DFT results

compound & symmetry & theory & remark & result \\
\hline
intermetallic Ca$_{3}$Pt$_{8}$Ga & R3m, no. 160 & r2SCAN & - & cell volume V (hexagonal axes, 36 atoms) 663.1 Å³ \\
BiLa$_{4}$O$_{4}$Sb & Cmmm, no. 65 & HSE06 & - & unit cell volume (20 atoms) 464.3 Å³; volume per atom 23.21 Å³ \\
lead yttrium telluride (Pb$_{3}$YTe$_{4}$) & Cmmm, no. 65 & PBEsol & - & volume of the unit cell (Z = 2) 522.8 Å³; volume per atom 32.67 Å³ \\
potassium platinum telluride (KPtTe$_{2}$) & C2/m, no. 12 & PBE & - & unit cell volume 527.7 Å³; number of atoms in the cell 16 \\
intermetallic NbW$_{2}$Mo$_{2}$ & Fmmm, no. 69 & PBEsol & - & cell volume V (Z = 4) 317.4 Å³ \\
intermetallic VAu$_{3}$ & P4/mmm, no. 123 & r2SCAN+rVV10 & not the ground state; doubtful & conventional cell volume 65.07 Å³; number of atoms in the cell 4 \\
lithium magnesium phosphide (LiMgP) & P$\bar{4}$3m, no. 215 & LAK & - & unit cell volume 218.3 Å³; number of atoms in the cell 12 \\
Zr2SiGeO8 & I-4 & rigid-ion Morse (force field) & - & unit cell volume 246.0 Å³; number of formula units Z 2 \\